Computed values

## barium nitride BaN6 in P21/m
GGA-PBEsol results
unit-cell volume: 220.8 Å³
number of formula units Z: 2

## AlCl3 in C2/m
PET-OMat-S+D3(BJ) (machine-learned potential) results
unit-cell volume: 356.3 Å³
number of formula units Z: 4

## CuAl4 intermetallic in C2/m
PET-OMAD-S (machine-learned potential) results
unit-cell volume: 149.9 Å³
number of atoms in the cell: 10

## copper rhodium oxide CuRhO2 in C2/m
PET-OMAD-S (machine-learned potential) results
unit-cell volume: 92.04 Å³
number of formula units Z: 2
volume per atom: 11.51 Å³

## lithium lead neptunium oxide Li2Pb2NpO6 in P-3
r2SCAN+rVV10 results
unit-cell volume (Z = 1): 173.6 Å³

## MnSiF6 in P21/c
r2SCAN+U results
unit-cell volume: 196.2 Å³
number of formula units Z: 2
volume per atom: 12.26 Å³

## ReMoN2O2 in Pc
GGA-PBE results
unit-cell volume: 121.9 Å³
number of formula units Z: 2

## scandium beryllium boride Sc4BeB6 in Cmmm
r²SCAN results
unit-cell volume (Z = 2): 245.7 Å³

## Ga4AlAs3Sb2 in R3m
HSE results
unit-cell volume (hexagonal axes, 30 atoms): 758.2 Å³

## strontium zirconium tantalum oxide Sr2ZrTaO6 in Fm-3m
HSE results
unit-cell volume: 543.7 Å³
number of atoms in the cell: 40

## NaWAsO6 in P312
r²SCAN results
unit-cell volume (9 atoms): 111.7 Å³

## GeZrTi2O8 in P422
r²SCAN results
unit-cell volume: 119.3 Å³
number of formula units Z: 1

## silver zirconium selenide Ag2ZrSe3 in C2/m
r²SCAN results
unit-cell volume: 542.2 Å³
number of atoms in the cell: 24
volume per atom: 22.59 Å³

## La3Au9Ga2 intermetallic in Immm
r²SCAN results
unit-cell volume (Z = 2): 604.2 Å³
volume per atom: 21.58 Å³

## barium osmium cadmium carbide Ba2OsCdC6 in Fm-3m
GGA-PBEsol results
unit-cell volume: 637.5 Å³
number of formula units Z: 4

## SrCaTi2O6 in I-42m
SevenNet-0 (machine-learned potential) results
unit-cell volume: 237.6 Å³
number of atoms in the cell: 20

## Ta8ZrNb intermetallic in P-1
GGA-PBEsol results
unit-cell volume: 180.2 Å³
number of atoms in the cell: 10
volume per atom: 18.02 Å³

## tungsten molybdenum rhenium telluride WMo2ReTe8 in Pmm2
LDA results
unit-cell volume (12 atoms): 289.1 Å³
volume per atom: 24.09 Å³

## Sn5SSe5Te4 in P3m1
rev-vdW-DF2 results
unit-cell volume (15 atoms): 420.3 Å³

## Ba2PdIn intermetallic in R3m
r2SCAN+rVV10 results
unit-cell volume (hexagonal axes): 487.4 Å³
number of atoms in the cell: 12
volume per atom: 40.62 Å³

## MgLaScPt2 in F222
PET-MAD-S 1.6 (machine-learned potential) results
unit-cell volume (Z = 4): 436.4 Å³
volume per atom: 21.82 Å³

## SnSiAs2 in I-42d
LAK results
remark: doubtful: it relaxed to a cell whose proportions differ from the given one's by over 8%
unit-cell volume: 428.2 Å³
number of atoms in the cell: 16

## PtPdGeSi in Pm
GGA-PBEsol results
unit-cell volume: 123.1 Å³
number of formula units Z: 2

## Ge2SiAs3 in C2/m
r2SCAN+rVV10 results
unit-cell volume (Z = 4): 562.1 Å³
volume per atom: 23.42 Å³

## Ni2InSn intermetallic in Fm-3m
PET-OMat-S (machine-learned potential) results
unit-cell volume: 252.4 Å³
number of atoms in the cell: 16

## L10 MnGa
PET-OMat-S (machine-learned potential) results
unit-cell volume: 26.95 Å³
number of formula units Z: 1

## RhCu intermetallic in R-3m
MS2 results
unit-cell volume (hexagonal axes, Z = 3): 75.82 Å³

## platinum palladium nickel silicide PtPd2NiSi4 in Pm
GGA-PBE results
unit-cell volume: 116.5 Å³
number of formula units Z: 1
volume per atom: 14.57 Å³

## copper gold gallium selenide Cu2AuGaSe4 in I-42m
PET-MAD-S 1.6 (machine-learned potential) results
unit-cell volume (16 atoms): 356.4 Å³
volume per atom: 22.27 Å³

## Ba2Ca2Hg2AsPBi2 in Cm
MACE-MPA-0+D3(BJ) (machine-learned potential) results
unit-cell volume: 603.1 Å³
number of atoms in the cell: 20

## trigonal Se in P3121
HSE06+D3(BJ) results
unit-cell volume: 75.26 Å³
number of atoms in the cell: 3

## Sb4Te3Se3 in Cm
r2SCAN+rVV10 results
unit-cell volume (20 atoms): 601.8 Å³
volume per atom: 30.09 Å³